Calculated properties

cubic Ag2O (110) on rhombohedral AlF3 (10-14) was studied in r²SCAN+rVV10 with HSE06 band edges, where its hole barrier from Ag2O into AlF3 equals 9.18 eV and its electron barrier from AlF3 into Ag2O equals -0.53 eV.